Simulation summary

formula  space group  system  functional  remark  result
HfRu on an AlGaN2(10-10) substrate  -  -  r2SCAN with HSE06 band edges  this method failed its lab check  electron barrier height 0.85 eV; hole barrier height 3.33 eV
SrMgRh intermetallic  P-62m, #189  -  r2SCAN  -  cell volume per atom 23.1 Å³ per atom
Y4PBr6  Pbam, #55  -  HSE06  -  calculated Eg 0.00 eV
AgNi7  R-3m  -  r2SCAN  -  ΔHf 0.13 eV atom⁻¹
VTa2Te2Se4  P3m1, #156  -  r2SCAN+rVV10  -  intraband plasma frequency 1.51 eV; rms band velocity at the Fermi level 2.53 ×10⁵ m/s; electrical resistivity times electron MFP 60.2 ×10⁻¹⁶ Ω m²; minimum plasma frequency 0.25 eV; maximum plasma energy ħω_p 1.84 eV; product of resistivity and electron mean free path along the most favourable axis 40.7 ×10⁻¹⁶ Ω m²
a-Te0.6Sb0.23S0.11Si0.06  -  -  r2SCAN with HSE06's shift  a learned potential made the glass  refractive index at 1550 nm 4.414
Mn2Ge  P63/mmc  at 300 K  r2SCAN  metallic, and in good metals electrons carry most of the heat; the lattice part leaves out scattering by electrons, so may be too high  lattice component of thermal conductivity (κl) 4.6 W m⁻¹ K⁻¹; lattice contribution to thermal conductivity in the isotopically pure limit 4.7 W m⁻¹ K⁻¹; κ_lat (grain size 100 nm) 4.0 W m⁻¹ K⁻¹; phononic thermal diffusivity 1.7 mm²/s; isochoric volumetric heat capacity 2.71 MJ/(m³ K); Cv-weighted anharmonic phonon linewidth as % of frequency 1.9
CrS2O8  P1, #1  -  r2SCAN+U shifted to the HSE06 gap  -  calculated absorption onset energy minus bandgap 0.08 eV; lowest photon energy with direct absorption coefficient α_dir ≥ 10 μm⁻¹ 0.70 eV; direct-transition absorption coefficient α(589 nm) 5.2 per μm; photovoltaic efficiency limit of a 0.5 μm film from direct optical transitions 15.9 %
Ti2Ni2CuAl5 intermetallic  P4/mbm, #127  -  MACE-MPA-0 (machine-learned potential)  -  cell volume per atom 14.3 Å³ per atom
C10H16N4O9Pb  P-1, #2  -  r2SCAN+rVV10  -  E_above_hull 203 meV per atom; atomisation energy per atom 4.61 eV atom⁻¹; density ρ 2.42 g/cc; formation energy with SOC -0.544 eV atom⁻¹
tetragonal FeGa3(001) with a cubic PdAs2(100) overlayer  -  -  r2SCAN+rVV10  -  minimum interfacial distance 2.34 Å; interface dipole potential step ΔV 0.69 eV
lithium chromium bromide (Li5CrBr8)  Cmmm, #65  -  r2SCAN+U  -  vibrational Helmholtz energy A_vib at 50 K 28 meV per atom; vibrational Helmholtz energy A_vib at 100 K 23 meV per atom; vibrational Helmholtz energy A_vib at 200 K 0.0 meV per atom; vibrational Helmholtz energy A_vib at 298 K -33 meV per atom; vibrational Helmholtz energy A_vib at 600 K -178 meV per atom; vibrational Helmholtz energy A_vib at 1000 K -430 meV per atom